CuTaBa3As4 [P21/m, #11]
functional: HSE06 hybrid DFT
unit cell volume: 554.9 Å³
number of formula units Z: 2
volume per atom: 30.83 Å³

BaZn(CO3)2 [R-3]
functional: r²SCANh
cell volume V (hexagonal axes): 370.2 Å³
number of atoms in the cell: 30

CsCl-type GaRu
functional: PET-OMAD-S (machine-learned potential)
volume of the unit cell (2 atoms): 26.68 Å³

Zr2BaCaO6 [Amm2, #38]
functional: SevenNet-0 (machine-learned potential)
cell volume V: 297.1 Å³
number of formula units Z: 2

Y3ScSi3 [P21/c]
functional: r2SCAN meta-GGA
conventional cell volume (Z = 4): 632.5 Å³
volume per atom: 22.59 Å³

Mg6Si3Ge [Amm2]
functional: r2SCAN meta-GGA
volume of the conventional unit cell: 383.2 Å³
number of formula units Z: 2
volume per atom: 19.16 Å³

Co3TaTi2 [P4/mmm, #123]
functional: DFT-LDA
cell volume V (Z = 1): 75.22 Å³

Ge5Si [P3m1]
functional: PET-MAD-S 1.6 (machine-learned potential)
unit cell volume (6 atoms): 134.4 Å³

Ga4Te3Se3 [P1, #1]
functional: DFT-LDA
unit cell volume: 268.1 Å³
number of formula units Z: 1
volume per atom: 26.81 Å³

Sn2CuCoZr2 [P3m1, #156]
functional: r2SCAN meta-GGA
unit cell volume: 112.1 Å³
number of formula units Z: 1

AuMgSb [F-43m, #216]
functional: DFT-LDA
cell volume V (12 atoms): 261.3 Å³
volume per atom: 21.78 Å³

CsTl3F4 [Cmm2]
functional: r2SCAN meta-GGA
unit-cell volume: 381.0 Å³
number of formula units Z: 2